Computed values

Compound	Symmetry	Theory	Result
TiNiRh4Zn2	P4/mmm	r²SCAN	electron occupation of the 3d subshell per titanium atom 2.8; titanium 3d band centre (filled states only, Fermi level at zero) -2.64 eV; electron occupation of the 3d subshell per nickel atom 8.6; nickel 3d band centre (filled states only, Fermi level at zero) -2.38 eV; electron occupation of the 4d subshell per rhodium atom 8.5; rhodium 4d band centre (filled states only, Fermi level at zero) -2.57 eV
Nb3WS6	P6322	r²SCAN	electron occupation of the 4d subshell per niobium atom 4.2; niobium 4d band centre (filled states only, Fermi level at zero) -3.71 eV; electron occupation of the 5d subshell per tungsten atom 5.0; tungsten 5d band centre (filled states only, Fermi level at zero) -3.32 eV; electron occupation of the 3p subshell per sulfur atom 4.4; sulfur 3p band centre (filled states only, Fermi level at zero) -4.88 eV
Na3BiPu2Se6	C2/m	r²SCAN+rVV10	electron occupation of the 6s subshell per bismuth atom 2.0; barycentre of the filled part of the Bi 6s band referenced to the valence band edge E_v -10.41 eV; electron occupation of the 6p subshell per bismuth atom 2.2; electron occupation of the 6d subshell per plutonium atom 2.0; electron occupation of the 5f subshell per plutonium atom 5.3; barycentre of the filled part of the Pu 5f band referenced to the valence band edge E_v -0.58 eV
Ir3Zn7	C2/m	r²SCAN	electron occupation of the 5d subshell per iridium atom 8.6; iridium 5d band centre (filled states only, Fermi level at zero) -2.71 eV; electron occupation of the 3d subshell per zinc atom 10; zinc 3d band centre (filled states only, Fermi level at zero) -7.70 eV